Simulation summary

tetragonal barium niobium oxide (Ba2NbO4) [I4/mmm] by SCAN+rVV10 -> volume 16 Å³/atom